We ran r2SCAN+rVV10 on Ag2SnTe3 (Cc) and found that its density ρ is 6.04 g/cc, its energy relative to competing phases is 39 meV per atom and its cohesive energy per atom is 3.01 eV per atom.

When orthorhombic ZrFe3CoP2 (Pmn2_1, No. 31) is calculated with DFT-r2SCAN, the density ρ is 7.13 g/cc, the cohesive energy per atom is 5.11 eV per atom and the density of states at the Fermi level is 0.51 per eV per atom.

We ran DFT-r2SCAN on cubic TbCu4Au (F-43m, No. 216) and found that its density ρ is 11.50 g/cc, its energy relative to competing phases is -17 meV per atom and its density of states at the Fermi level is 0.53 per eV per atom.

When AlPS4 (P-42c) is calculated with r2SCAN+rVV10, the density ρ is 2.14 g/cc, the energy relative to competing phases is -20 meV per atom and the cohesive energy per atom is 3.95 eV per atom.

When half-Heusler HfRhAs is calculated with DFT-r2SCAN, the density ρ is 10.72 g/cc and the cohesive energy per atom is 5.96 eV per atom.

When trigonal Rb2Ge2Si2O7 (P-31m, No. 162) is calculated with r2SCAN+rVV10, the density ρ is 3.98 g/cc, the energy relative to competing phases is 32 meV per atom and the cohesive energy per atom is 5.40 eV per atom.

When tetragonal V2NiBeC2 (P-4m2, No. 115) is calculated with r2SCAN+rVV10, the density ρ is 6.44 g/cc, the energy relative to competing phases is 250 meV per atom, the cohesive energy per atom is 6.00 eV per atom and the density of states at the Fermi level is 0.24 per eV per atom.

When tetragonal Mg2FeNi5B2 (P4/mbm, No. 127) is calculated with DFT-r2SCAN, the density ρ is 6.43 g/cc, the energy relative to competing phases is 45 meV per atom, the cohesive energy per atom is 4.63 eV per atom and the density of states at the Fermi level is 0.48 per eV per atom.